## VPt2 (Cmcm)
r²SCAN results
unit cell volume: 173.7 Å³
number of formula units Z: 4
volume per atom: 14.47 Å³

## BaMgTe4 (P21/c)
GGA-PBE results
conventional cell volume (Z = 2): 438.3 Å³
volume per atom: 36.52 Å³

## orthorhombic Al2MnB (Pmmm)
r²SCAN results
unit cell volume: 189.0 Å³
number of formula units Z: 4

## tetragonal Rb2Po (I4/mmm)
LDA results
cell volume (6 atoms): 306.0 Å³

## orthorhombic ScCuBaS3 (Cmcm)
r2SCAN+rVV10 results
unit cell volume (24 atoms): 505.4 Å³

## trigonal InCu (P3m1)
PET-MAD-S 1.6 (machine-learned potential) results
remark: doubtful: it relaxed to a cell whose proportions differ from the given one's by over 8%
unit cell volume: 73.20 Å³
number of formula units Z: 2

## Ga2InNSbAs (Cm)
HSE06 results
cell volume (Z = 2): 259.4 Å³

## trigonal Ca2RaAs2 (P-3m1)
PET-MAD-S 1.6 (machine-learned potential) results
volume of the unit cell (Z = 1): 172.4 Å³

## trigonal GaBP2 (P3m1)
GGA-PBEsol results
volume of the unit cell: 62.20 Å³
number of atoms in the cell: 4

## hexagonal AlCu (P6/mmm)
EAM (force field) results
unit cell volume (6 atoms): 99.99 Å³

## orthorhombic yttrium orthoaluminate (Imma)
PET-MAD-S 1.6 (machine-learned potential) results
unit cell volume (Z = 4): 202.8 Å³

## monoclinic SbNSe (P21/c)
sX-LDA results
remark: doubtful: the cell isn't fully relaxed
conventional cell volume (12 atoms): 358.2 Å³

## monoclinic HgFr2PoS (P21/m)
r2SCAN+rVV10 results
cell volume V (Z = 2): 449.2 Å³
volume per atom: 44.92 Å³

## monoclinic NpAgNa2Se4 (P2/m)
r²SCAN results
volume of the unit cell: 197.1 Å³
number of formula units Z: 1

## tetragonal Cu2CoAl2 (I4/mmm)
r²SCAN results
unit-cell volume: 119.4 Å³
number of atoms in the cell: 10

## monoclinic ordered Sn0.4Ge0.6S0.2Se0.8 (Cm)
GGA-PBEsol results
volume of the unit cell (20 atoms): 466.1 Å³